1. monoclinic Cu₂ZnSiTeSe₃ (space group Cm), conduction electrons: HSE06 + spin-orbit coupling S at carrier concentration 1e+18 cm⁻³ and T = 300 K -272 uV/K, S at carrier concentration 1e+19 cm⁻³ and T = 300 K -133 uV/K, S at carrier concentration 1e+20 cm⁻³ and T = 300 K -52 uV/K
2. orthorhombic BaSr₂FeO₅ (space group Immm), (010) surface, 5.8 Å thick layer: DFT (PBEsol) magnetization M 0.44 μB per atom